Calculated properties

compound  symmetry  method  result
Sr4CuSn8  Pmm2  DFT-r2SCAN  3d orbital population per Cu atom (occupied states) 9.8; occupied Cu 3d band centre relative to EF -3.16 eV; 5s orbital population per Sn atom (occupied states) 1.6; occupied Sn 5s band centre relative to EF -6.97 eV; 5p orbital population per Sn atom (occupied states) 3.1; occupied Sn 5p band centre relative to EF -2.02 eV
cubic Fe2IrAl  F-43m, #216  DFT-r2SCAN  3d orbital population per Fe atom (occupied states) 6.7; occupied Fe 3d band centre relative to EF -2.64 eV; 5d orbital population per Ir atom (occupied states) 8.2; occupied Ir 5d band centre relative to EF -3.49 eV; 3p orbital population per Al atom (occupied states) 2.5; occupied Al 3p band centre relative to EF -4.12 eV
orthorhombic La2GeB2O8  Pbcn, #60  DFT-r2SCAN  4p orbital population per Ge atom (occupied states) 1.0; Ge 4p-band center vs. VBM (occupied states) -3.95 eV; 2p orbital population per B atom (occupied states) 1.0; B 2p-band center vs. VBM (occupied states) -4.96 eV; 2p orbital population per O atom (occupied states) 4.9; O 2p-band center vs. VBM (occupied states) -2.36 eV
orthorhombic Sr3Mg2Au3In  Amm2, #38  DFT-r2SCAN  5d orbital population per Au atom (occupied states) 9.8; occupied Au 5d band centre relative to EF -4.78 eV; 5s orbital population per In atom (occupied states) 1.7; occupied In 5s band centre relative to EF -5.25 eV; 5p orbital population per In atom (occupied states) 3.0; occupied In 5p band centre relative to EF -1.93 eV
Y3Si2O6Cl5  C2/m  DFT-r2SCAN  3p orbital population per Cl atom (occupied states) 5.5; Cl 3p-band center vs. VBM (occupied states) -1.18 eV
monoclinic Ba2BiCmO6  P21/c, #14  DFT-r2SCAN  occupation number n_6d per Cm atom 1.3; centroid of the occupied Cm 6d PDOS (VBM set to zero) -3.35 eV; occupation number n_5f per Cm atom 7.1; centroid of the occupied Cm 5f PDOS (VBM set to zero) -1.12 eV; 2p orbital population per O atom (occupied states) 5.0; O 2p-band center vs. VBM (occupied states) -2.72 eV
monoclinic CrBrF6  P21, #4  r²SCAN+rVV10  3d orbital population per Cr atom (occupied states) 3.9; Cr 3d-band center vs. VBM (occupied states) -1.94 eV; 4p orbital population per Br atom (occupied states) 3.3; Br 4p-band center vs. VBM (occupied states) -4.75 eV; 2p orbital population per F atom (occupied states) 5.5; F 2p-band center vs. VBM (occupied states) -4.20 eV
orthorhombic Rh2VGe  Cmcm, #63  DFT-r2SCAN  4p orbital population per Ge atom (occupied states) 2.8; occupied Ge 4p band centre relative to EF -4.50 eV
monoclinic La2PdSn2  C2/m, #12  DFT-r2SCAN  5s orbital population per Sn atom (occupied states) 1.3; occupied Sn 5s band centre relative to EF -7.44 eV; 5p orbital population per Sn atom (occupied states) 2.8; occupied Sn 5p band centre relative to EF -2.16 eV
triclinic C4H6F4Li2N2O11S4  P-1, #2  r²SCAN+rVV10  2p orbital population per C atom (occupied states) 2.6; C 2p-band center vs. VBM (occupied states) -4.31 eV; 2p orbital population per N atom (occupied states) 4.2; N 2p-band center vs. VBM (occupied states) -2.97 eV; 1s orbital population per H atom (occupied states) 0.7; H 1s-band center vs. VBM (occupied states) -4.49 eV
rhombohedral Zr3NbC2N2  R-3m, #166  DFT-r2SCAN  2p orbital population per N atom (occupied states) 4.2; occupied N 2p band centre relative to EF -5.11 eV
K3Cu3Ta2Se8  C2/c  r²SCAN+rVV10  3p orbital population per K atom (occupied states) 6.0; K 3p-band center vs. VBM (occupied states) -13.83 eV; 3d orbital population per Cu atom (occupied states) 9.7; Cu 3d-band center vs. VBM (occupied states) -2.01 eV; 5d orbital population per Ta atom (occupied states) 3.9; 4p orbital population per Se atom (occupied states) 4.7
Sc6SnS4  Cmcm  DFT-r2SCAN  3d orbital population per Sc atom (occupied states) 2.0; occupied Sc 3d band centre relative to EF -2.83 eV; 5s orbital population per Sn atom (occupied states) 1.4; occupied Sn 5s band centre relative to EF -7.90 eV; 5p orbital population per Sn atom (occupied states) 3.4; occupied Sn 5p band centre relative to EF -2.50 eV
rhombohedral RbK2Au3Sb2  R-3m, #166  r²SCAN+rVV10  4p orbital population per Rb atom (occupied states) 6.0; Rb 4p-band center vs. VBM (occupied states) -11.82 eV; 3p orbital population per K atom (occupied states) 6.0; K 3p-band center vs. VBM (occupied states) -14.42 eV; 5d orbital population per Au atom (occupied states) 9.8; Au 5d-band center vs. VBM (occupied states) -3.64 eV
Pt4AuSe8  F-43m  DFT-r2SCAN  5d orbital population per Pt atom (occupied states) 8.5; occupied Pt 5d band centre relative to EF -4.66 eV; 5d orbital population per Au atom (occupied states) 9.6; occupied Au 5d band centre relative to EF -4.50 eV; 4p orbital population per Se atom (occupied states) 4.3; occupied Se 4p band centre relative to EF -4.40 eV
CuZnGaF6  P-31c  DFT-r2SCAN  3d orbital population per Cu atom (occupied states) 9.9; 3d orbital population per Zn atom (occupied states) 10; occupied Zn 3d band centre relative to EF -7.44 eV; 4s orbital population per Ga atom (occupied states) 0.4; occupied Ga 4s band centre relative to EF -10.40 eV
orthorhombic Tl2CuMnS4  Fddd, #70  DFT-r2SCAN  6s orbital population per Tl atom (occupied states) 1.9; Tl 6s-band center vs. VBM (occupied states) -4.65 eV; 6p orbital population per Tl atom (occupied states) 0.9; 3d orbital population per Cu atom (occupied states) 9.6; Cu 3d-band center vs. VBM (occupied states) -2.57 eV; 3d orbital population per Mn atom (occupied states) 5.5
tetragonal ZrNiAs2  P4/nmm, #129  DFT-r2SCAN  4d orbital population per Zr atom (occupied states) 3.1; occupied Zr 4d band centre relative to EF -3.06 eV; 3d orbital population per Ni atom (occupied states) 8.9; occupied Ni 3d band centre relative to EF -1.97 eV; 4s orbital population per As atom (occupied states) 1.6; occupied As 4s band centre relative to EF -11.89 eV
monoclinic Na2Cu3(SeO3)4·4H2O  P21/c, #14  r²SCAN+U  3d orbital population per Cu atom (occupied states) 9.2; Cu 3d-band center vs. VBM (occupied states) -3.09 eV; 1s orbital population per H atom (occupied states) 0.4; H 1s-band center vs. VBM (occupied states) -7.08 eV; 4p orbital population per Se atom (occupied states) 2.1; Se 4p-band center vs. VBM (occupied states) -4.68 eV
triclinic C11H8AgN5O3  P-1, #2  r²SCAN+rVV10  4d orbital population per Ag atom (occupied states) 9.9; Ag 4d-band center vs. VBM (occupied states) -1.70 eV; 2p orbital population per C atom (occupied states) 2.7; C 2p-band center vs. VBM (occupied states) -5.41 eV; 2p orbital population per O atom (occupied states) 4.5; O 2p-band center vs. VBM (occupied states) -3.65 eV
tetragonal TaPd12Ga3  P4/mmm, #123  DFT-r2SCAN  5d orbital population per Ta atom (occupied states) 3.6; occupied Ta 5d band centre relative to EF -3.49 eV; 4d orbital population per Pd atom (occupied states) 9.3; occupied Pd 4d band centre relative to EF -2.88 eV; 4s orbital population per Ga atom (occupied states) 1.2; occupied Ga 4s band centre relative to EF -6.33 eV
triclinic C13H10F2N2O3  P-1, #2  r²SCAN+rVV10  2p orbital population per C atom (occupied states) 2.6; C 2p-band center vs. VBM (occupied states) -4.71 eV; 1s orbital population per H atom (occupied states) 0.6; H 1s-band center vs. VBM (occupied states) -5.89 eV; 2p orbital population per O atom (occupied states) 4.7; O 2p-band center vs. VBM (occupied states) -2.82 eV
monoclinic MnI2·2H2O  C2/m, #12  r²SCAN+U+rVV10  3d orbital population per Mn atom (occupied states) 5.2; Mn 3d-band center vs. VBM (occupied states) -3.36 eV; 2p orbital population per O atom (occupied states) 5.1; O 2p-band center vs. VBM (occupied states) -5.94 eV; 1s orbital population per H atom (occupied states) 0.4; H 1s-band center vs. VBM (occupied states) -8.59 eV
rhombohedral BaNiCuGa  R3m, #160  DFT-r2SCAN  4s orbital population per Ga atom (occupied states) 1.4; occupied Ga 4s band centre relative to EF -6.81 eV; 4p orbital population per Ga atom (occupied states) 3.0; occupied Ga 4p band centre relative to EF -2.65 eV